Calculated properties

We ran DFT (r2SCAN) on rhombohedral LaYIr3Pt [R-3m] and found that its net magnetic moment is 0.00 μB per formula unit. When GdCoSi3 [Fmm2] is calculated with hybrid DFT (HSE06) (remark: another spin order may be lower), the magnetic moment per formula unit is 6.97 μB. We ran hybrid DFT (HSE06) on orthorhombic Ag2SiTe3 [Cmc21] and found that its magnetic moment is 0.00 μB/formula unit. When tetragonal TiNiPt2 [P4/mmm] is calculated with DFT (r2SCAN), the magnetic moment is 0.00 μB/formula unit. We ran DFT (PBE) on tetragonal IrCo2Pt [I-4m2] (remark: another spin order may be lower) and found that its net moment is 3.45 μB/formula unit. We ran PBE+D3 on VI2 [P-3m1] and found that its net magnetic moment is 0.00 μB per formula unit. We ran r²SCAN+U+rVV10 on monoclinic Hg2V3Cl8 [C2/m] and found that its magnetic moment per formula unit is 7.12 μB. We ran DFT (PBEsol) on trigonal RbCrVCl6 [P312] (remark: another spin order may be lower) and found that its magnetic moment per formula unit is 6.00 μB. When rhombohedral Sr3ICl5 [R3m] is calculated with HSE06+D3, the total magnetic moment is 0.00 μB/formula unit. We ran r²SCAN+U on Rb2TlPuCl6 [P21/c] and found that its net magnetic moment is 5.0 μB/formula unit. When monoclinic CoCu [P2/m] is calculated with DFT (r2SCAN) (remark: another spin order may be lower), the magnetic moment is 1.77 μB per formula unit. When tetragonal AgBi2O6 [P42/mnm] is calculated with DFT (PBEsol) (remark: the magnetic order is undecided), the magnetic moment is 0.47 μB per formula unit.